DFT (r2SCAN) predicts that orthorhombic GdScO3 has a particle elongation (Gibbs–Wulff construction) of 1.07, a flatness of the equilibrium crystal shape of 1.03, a Wulff-shape surface energy Σγ_hkl A_hkl/ΣA_hkl of 1.373 J/m^2 and a ΔE_f (5 nm particle) of -3.659 eV/atom.
DFT (r2SCAN) gives Y5Ge2O12 [C2/m, no. 12] a particle elongation (Gibbs–Wulff construction) of 1.17, a flatness of the equilibrium crystal shape of 1.13, a proportion of the equilibrium particle surface occupied by the dominant facet type of 42 %, a Wulff-shape surface energy Σγ_hkl A_hkl/ΣA_hkl of 1.01 J/m^2, a ΔE_f (5 nm particle) of -3.042 eV/atom and a sphericity of the equilibrium crystal shape of 0.89.